First-principles data

According to rigid-ion Morse (force field), ordered Sr0.5Ca0.5O [P-3m1, no. 164] (ordered P-3m1 structure with 38% unlike-atom pairs) has an E_rel (reference: P-3m1 ordering, 25% unlike pairs) of 0.061 meV/atom.